Calculated properties

CsGaP₂ in P2₁2₁2₁, No. 19; perturbation theory (r²SCAN); ion-clamped dielectric constant passed to AMSET 6.6
CaZrN₂ in R3̄m, No. 166; perturbation theory (r²SCAN); ion-clamped dielectric constant passed to AMSET 8.6
Rb2Zn3Sn2Sb6 in I-43m, temperature: 600, bands: hse06, carriers: holes, doping: 19; perturbation theory (r²SCAN); ion-clamped dielectric constant passed to AMSET 18.9
Lu4C3 in I-43d, temperature: 600, bands: hse06, carriers: electrons, doping: 19; perturbation theory (r²SCAN); ion-clamped dielectric constant passed to AMSET 14.3
SrSn₄Te₅ in I4, No. 79, temperature: 600, bands: hse06, carriers: holes, doping: 19; perturbation theory (r²SCAN); ion-clamped dielectric constant passed to AMSET 26.6